{"formula": "Ag2FeNiO4", "sg": "C2/c, monoclinic", "xc": "r2SCAN meta-GGA", "remark": "another spin order may be lower", "magnetic moment [μB per formula unit]": 3.34}
{"formula": "FrCuAlF6", "sg": "Imma, orthorhombic", "xc": "r2SCAN meta-GGA", "total spin moment [μB/formula unit]": 0.00}
{"formula": "Ho2MgTe4", "sg": "Fd-3m, cubic", "xc": "r²SCAN+rVV10", "remark": "4f moments left out", "magnetic moment [μB per formula unit]": 0.00}
{"formula": "lanthanum oxyselenide", "sg": "P-3m1, trigonal", "xc": "r²SCAN+rVV10", "total magnetic moment [μB per formula unit]": 0.00}
{"formula": "YbPt4Hg", "sg": "F-43m, cubic", "xc": "r2SCAN meta-GGA", "magnetic moment [μB/formula unit]": 0.39}
{"formula": "CuFe2CoNi", "sg": "P4mm, tetragonal", "xc": "r2SCAN meta-GGA", "remark": "another spin order may be lower", "net moment per formula unit [μB]": 7.85}
{"formula": "Co3Ag3Sn2", "sg": "Pmm2, orthorhombic", "xc": "DFT (PBEsol)", "remark": "another spin order may be lower", "net moment per formula unit [μB]": 3.98}
{"formula": "MgTiGa2B3", "sg": "P-3m1, trigonal", "xc": "r2SCAN meta-GGA", "total magnetic moment [μB per formula unit]": 0.00}
{"formula": "TiAg", "sg": "Pm-3m, cubic", "xc": "vdW-DF-cx", "remark": "another spin order may be lower", "net moment per formula unit [μB]": 0.97}
{"formula": "Rb2VBr4Cl2", "sg": "I4/mmm", "xc": "r²SCAN+rVV10", "total spin moment per formula unit [μB]": 0.00}
{"formula": "LaTcN3", "sg": "Pm-3m, cubic", "xc": "r²SCAN+rVV10", "remark": "the magnetic order is undecided", "total spin moment per formula unit [μB]": 0.00}
{"formula": "PbOs2O6", "sg": "P-1, triclinic", "xc": "r2SCAN meta-GGA", "magnetic moment [μB/formula unit]": 0.00}
{"formula": "URhB", "sg": "P63/mmc, hexagonal", "xc": "DFT (PBE)", "magnetic moment [μB/formula unit]": 0.00}
{"formula": "BaMg2P2", "sg": "I4/mmm, tetragonal", "xc": "r2SCAN meta-GGA", "net magnetic moment [μB/formula unit]": 0.00}
{"formula": "Cs2UI6", "sg": "P-3m1, trigonal", "xc": "PBEsol+SOC", "remark": "another spin order may be lower", "net magnetic moment [μB per formula unit]": 1.61}
{"formula": "NaVF4", "sg": "I41md, tetragonal", "xc": "r²SCAN+rVV10", "net moment per formula unit [μB]": 0.00}